Computed values

NaCa2C3H (P4/mbm) | r2SCAN meta-GGA | hole mass (in the ab plane): 0.49 m_e | hole mass (along c): 1.7 m_e
BaLaCoTaO6 (Cm) | r2SCAN+U | field gradient Vzz (Ba): -6.40 ×10²¹ V/m² | field gradient's asymmetry (Ba): 0.66 | quadrupole coupling size (Ba): 36.5 MHz | highest NQR line (Ba): 19.5 MHz | field gradient Vzz (La): -7.32 ×10²¹ V/m² | field gradient's asymmetry (La): 0.32
Fe2RhO (P3m1) | r2SCAN meta-GGA | density: 7.86 g/cm³
C10H20I2Si2 (P-1) | r2SCAN+rVV10 | energy above hull: 131 meV/atom | cohesive energy: 4.13 eV/atom | density: 1.90 g/cm³ | formation energy with spin-orbit coupling: -0.115 eV/atom
K2Mg2Si2O7 (P-31m), at T = 600 K | r2SCAN meta-GGA | frequency below which heat is carried (50%): 112 cm-1 | frequency below which heat is carried (90%): 464 cm-1
Ti2Co12P7 (P-6) | r2SCAN meta-GGA | magnetic moment: 0.35 μB/atom
C32H20CrF10O4P2 (P-1) | r2SCAN+rVV10 | field gradient Vzz (Cr): 6.89 ×10²¹ V/m² | field gradient's asymmetry (Cr): 0.17 | quadrupole coupling size (Cr): 25.0 MHz | highest NQR line (Cr): 12.6 MHz | field gradient Vzz (P): -9.10 ×10²¹ V/m² | field gradient's asymmetry (P): 0.61
C9H13NO3S2 (Pmn21) | r2SCAN+rVV10 | energy above hull: 193 meV/atom | cohesive energy: 4.52 eV/atom | density: 1.60 g/cm³
InVO3 (Ibca) | r2SCAN+U | volume: 11.8 Å³/atom
CdHg4Se3S2 (P1) | PET-OMAD-S (machine-learned potential) | transverse speed of sound in a polycrystal: 1.371 km/s | elastic Debye temperature: 153.2 K
delafossite CuRhO2 (R-3m), at T = 300 K | r2SCAN meta-GGA | lattice thermal conductivity (a): 81 W/(m K) | lattice thermal conductivity (b): 81 W/(m K) | lattice thermal conductivity (c): 82 W/(m K)
CaNiCu2 (R3m) | r2SCAN meta-GGA | width of hyperbolic range: 0.00 eV | mean interband ε2 from 800 to 2500 nm: 13
YPtTiTe5 (P21/m) | r2SCAN+rVV10 (remark: the magnetic order is undecided) | largest atomic moment: 0.18 μB | magnetisation: 0.00 T | size of the spin polarisation at Fermi level: 26 % | lead of parallel spins over the best other order: 0.0 meV per magnetic atom
Zr8V3CrIr4 (Pm-3m) | PET-OMat-S (machine-learned potential) | bulk modulus: 171 GPa
pyrite-type NiS2 (Pa-3) | r2SCAN meta-GGA | largest atomic moment: 1.31 μB | magnetisation: 0.00 T | lead of parallel spins over the best other order: -89.7 meV per magnetic atom [measured: ordered moment 1.17 μB (for Ni)]
Ba3PbSn2O9 (P-3m1) | r2SCAN meta-GGA | volume: 14.7 Å³/atom
CaSnSb2 (I-42d) | HSE06 hybrid DFT (remark: doubtful: it includes the strain energy of another functional's geometry) | formation energy: -0.36 eV/atom
GeTe2 (P-3m1), in the PtTe2 lattice | r2SCAN meta-GGA | mean distance to the nearest neighbour: 2.854 Å | mean distance from the Ge site to its 6 nearest neighbours: 2.854 Å
Rn (Fm-3m), initial symmetry R-3m | BEEF-vdW | volume: 80.3 Å³/atom
Ag2TeS3 (Cc), electrons | HSE06 with spin–orbit coupling | Seebeck coefficient at 900 K (doping 1e+18 per cm³): -702 μV/K | Seebeck coefficient at 900 K (doping 1e+19 per cm³): -504 μV/K | Seebeck coefficient at 900 K (doping 1e+20 per cm³): -307 μV/K | Seebeck coefficient at 900 K (doping 1e+21 per cm³): -123 μV/K
LiYCu2P2 (P-3m1) | HSE06 with spin–orbit coupling | undoped conductivity over relaxation time (a, 300 K): 38 ×10¹⁸ per Ω m s | undoped conductivity over relaxation time (a, 600 K): 39 ×10¹⁸ per Ω m s | undoped conductivity over relaxation time (a, 900 K): 43 ×10¹⁸ per Ω m s | undoped conductivity over relaxation time (c, 300 K): 42 ×10¹⁸ per Ω m s | undoped conductivity over relaxation time (c, 600 K): 43 ×10¹⁸ per Ω m s | undoped conductivity over relaxation time (c, 900 K): 46 ×10¹⁸ per Ω m s
RuAgSn4 (I4/mcm), 119Sn nuclear gamma resonance (NGR) spectrum | r2SCAN meta-GGA | isomer shift against CaSnO3 or SnO2 (Sn): 2.13 mm/s | quadrupole splitting (Sn): -1.04 mm/s | field gradient Vzz (Sn): 11.8 ×10²¹ V/m² | field gradient's asymmetry (Sn): 0.64
MnSbO4 (Cmmm) | r2SCAN+U+rVV10 | nearest neighbours (Mn–O): 1.94 Å | nearest neighbours (Sb–O): 1.98 Å
CuZn2AlTe4 (I-42m) | MACE-MPA-0 (machine-learned potential) | formation energy: -0.43 eV/atom